First-principles data

We ran r²SCAN on Zr4Ti in Ibam and found that its electric field gradient V_zz at Ti is 4.15 ×10²¹ V/m², its electric field gradient asymmetry η at the titanium nucleus is 0.27, its Ti quadrupolar coupling constant C_Q (absolute value) is 24.8 MHz and its highest ν_NQR(Ti) is 5.27 MHz. When Sr2YMn2AlO7 in Ima2 is calculated with r²SCAN+U, the electric field gradient V_zz at Sr is -5.30 ×10²¹ V/m², the electric field gradient asymmetry η at the strontium nucleus is 0.99, the Sr quadrupolar coupling constant C_Q (absolute value) is 39.1 MHz, the highest ν_NQR(Sr) is 5.97 MHz, the electric field gradient V_zz at Y is -7.92 ×10²¹ V/m² and the electric field gradient asymmetry η at the yttrium nucleus is 0.20. When B2 Hf4 In1 Sn1 in P-6m2, hexagonal is calculated with r²SCAN, the electric field gradient V_zz at B is 0.20 ×10²¹ V/m², the electric field gradient asymmetry η at the boron nucleus is 0.00, the B quadrupolar coupling constant C_Q (absolute value) is 0.196 MHz and the highest ν_NQR(B) is 0.098 MHz. When ZnVAs2O7 in P21/c is calculated with r²SCAN+U, the electric field gradient V_zz at Zn is 5.32 ×10²¹ V/m², the electric field gradient asymmetry η at the zinc nucleus is 0.15, the Zn quadrupolar coupling constant C_Q (absolute value) is 15.7 MHz, the highest ν_NQR(Zn) is 4.68 MHz, the electric field gradient V_zz at V is 3.43 ×10²¹ V/m² and the electric field gradient asymmetry η at the vanadium nucleus is 0.78. When Au1 Ba2 Ir3 Sn4 in P-4m2, tetragonal is calculated with r²SCAN, the electric field gradient V_zz at Ba is 2.97 ×10²¹ V/m², the electric field gradient asymmetry η at the barium nucleus is 0.37, the Ba quadrupolar coupling constant C_Q (absolute value) is 17.0 MHz and the highest ν_NQR(Ba) is 8.67 MHz. When Ca3 Hf3 N8 Ta1 in R-3m, rhombohedral is calculated with r²SCAN, the electric field gradient V_zz at Ca is -3.00 ×10²¹ V/m², the electric field gradient asymmetry η at the calcium nucleus is 0.05, the Ca quadrupolar coupling constant C_Q (absolute value) is 2.96 MHz, the highest ν_NQR(Ca) is 0.634 MHz, the electric field gradient V_zz at Hf is 10.2 ×10²¹ V/m² and the electric field gradient asymmetry η at the hafnium nucleus is 0.17. We ran r²SCAN on B3 Mo1 in R-3m, rhombohedral and found that its electric field gradient V_zz at Mo is 3.91 ×10²¹ V/m², its electric field gradient asymmetry η at the molybdenum nucleus is 0.00, its Mo quadrupolar coupling constant C_Q (absolute value) is 2.08 MHz, its highest ν_NQR(Mo) is 0.624 MHz, its electric field gradient V_zz at B is 0.71 ×10²¹ V/m² and its electric field gradient asymmetry η at the boron nucleus is 0.22. We ran r²SCAN on Au1 O2 Rb1 in Cmcm, orthorhombic and found that its electric field gradient V_zz at Rb is -1.25 ×10²¹ V/m², its electric field gradient asymmetry η at the rubidium nucleus is 0.89, its Rb quadrupolar coupling constant C_Q (absolute value) is 4.03 MHz, its highest ν_NQR(Rb) is 2.27 MHz, its electric field gradient V_zz at O is -14.3 ×10²¹ V/m² and its electric field gradient asymmetry η at the oxygen nucleus is 0.35. We ran r²SCAN+rVV10 on As2 Ca1 Sr1 in P-62m, hexagonal and found that its electric field gradient V_zz at Sr is -2.26 ×10²¹ V/m², its electric field gradient asymmetry η at the strontium nucleus is 0.12, its Sr quadrupolar coupling constant C_Q (absolute value) is 16.7 MHz, its highest ν_NQR(Sr) is 2.78 MHz, its electric field gradient V_zz at Ca is -0.94 ×10²¹ V/m² and its electric field gradient asymmetry η at the calcium nucleus is 0.17. When Cd1 Cl6 Cs1 Y1 in P312, trigonal is calculated with r²SCAN+rVV10, the electric field gradient V_zz at Cd is -0.36 ×10²¹ V/m², the electric field gradient asymmetry η at the cadmium nucleus is 0.00, the electric field gradient V_zz at Cl is -5.07 ×10²¹ V/m², the electric field gradient asymmetry η at the chlorine nucleus is 0.79, the Cl quadrupolar coupling constant C_Q (absolute value) is 10.0 MHz and the highest ν_NQR(Cl) is 5.50 MHz. We ran r²SCAN on Ca2Ag3Al in P63/mmc and found that its electric field gradient V_zz at Al is 0.81 ×10²¹ V/m², its electric field gradient asymmetry η at the aluminum nucleus is 0.00, its Al quadrupolar coupling constant C_Q (absolute value) is 2.89 MHz and its highest ν_NQR(Al) is 0.866 MHz. We ran r²SCAN on Al1 La1 Zn1 in Pnma, orthorhombic and found that its electric field gradient V_zz at La is 11.7 ×10²¹ V/m², its electric field gradient asymmetry η at the lanthanum nucleus is 0.44, its La quadrupolar coupling constant C_Q (absolute value) is 58.4 MHz, its highest ν_NQR(La) is 12.3 MHz, its electric field gradient V_zz at Zn is 2.15 ×10²¹ V/m² and its electric field gradient asymmetry η at the zinc nucleus is 0.49.